Calculated properties

Crystal  Symmetry  System  Functional  Remark  Result
FrYTe₂  #166  -  r²SCAN+rVV10  -  bulk elastic modulus 31 GPa
W₂NI₈  #2  -  DFT (r2SCAN)  -  Curie point Tc 65 K; MFA critical temperature Tc 393 K; asymptotic Curie temperature 393 K; width of the magnon spectrum 788 meV
Ti₂NiIrCu₂Al₂  #115  -  DFT (r2SCAN)  -  Bader partial charge averaged over Ti sites 1.43 e; Bader partial charge averaged over Ni sites -1.70 e; Bader partial charge averaged over Ir sites -2.79 e; Bader partial charge averaged over Cu sites -0.81 e; Bader partial charge averaged over Al sites 1.63 e
Na2CuSi4O10  P-1  -  DFT (r2SCAN)  -  first-order pressure coefficient of the electronic gap 8.6 meV/GPa; computed band-gap deformation potential dE_g/d ln V -0.41 eV; computed volume deformation potential of the minimum direct band gap -0.20 eV; volume scaling exponent of the magnetic moment 0.01; inverse volume compressibility 47.5 GPa
YNb₂Al₄  #139  neutral antisite Nb on the Al sublattice, 28-atom cell, chemical potentials of the pure elements  hybrid DFT (HSE06)  doubtful: it includes the strain energy of another functional's geometry  formation energy 1.67 eV
InPSe₃S  #1  -  r²SCAN and r²SCAN+rVV10  -  index of refraction (polarization at polar angle 65° from z, azimuth −86° from x) 2.455; index of refraction (polarization at polar angle 87° from z, azimuth −177° from x) 2.505; index of refraction (polarization at polar angle 25° from z, azimuth 87° from x) 2.578
NiRu2Rh2  C2/c  -  DFT (r2SCAN)  -  Ru quadrupolar coupling magnitude 21.1 MHz; highest Ru NQR frequency 5.92 MHz; electric field gradient Vzz at Rh -2.52 ×10²¹ V/m²; η of the EFG at Rh 0.66
C14H12N4O3  P-1  -  r²SCAN+rVV10  -  number of electrons in occupied 2p states per C atom 2.6; occupied C 2p band centre relative to the VBM -5.14 eV; number of electrons in occupied 1s states per H atom 0.7; occupied H 1s band centre relative to the VBM -5.68 eV; number of electrons in occupied 2p states per O atom 4.4; occupied O 2p band centre relative to the VBM -3.80 eV
a-Ga₄₀O₆₀ (at.%)  -  Fe substitutional on Ga  hybrid DFT (HSE06)  this method failed its lab check; a learned potential made the glass  CTL standard deviation across sites, (+1/0), relative to E_VBM 0.45 eV; CTL standard deviation across sites, (0/-1), relative to E_VBM 0.31 eV
Li₄RuH₆  #167  -  r²SCAN shifted to the HSE06 gap  -  absorption threshold for vertical transitions at α = 1 μm⁻¹ 4.12 eV; computed offset of the absorption onset above the band gap 0.25 eV; absorption threshold for vertical transitions at α = 10 μm⁻¹ 4.57 eV; α_dir(589 nm) 0.00 per μm; ideal solar cell efficiency for a 0.5 μm thick absorber with direct absorption only 0.0 %
Rb8OBr3Cl3  R-3m  -  r²SCAN+rVV10 shifted to the HSE06 gap  -  absorption threshold for vertical transitions at α = 1 μm⁻¹ 2.93 eV; computed offset of the absorption onset above the band gap 0.09 eV; absorption threshold for vertical transitions at α = 10 μm⁻¹ 6.23 eV; α_dir(589 nm) 0.00 per μm; ideal solar cell efficiency for a 0.5 μm thick absorber with direct absorption only 4.6 %
Ni₃Ag₂Cu₂  #12  -  DFT (PBEsol)  -  bulk elastic modulus 172 GPa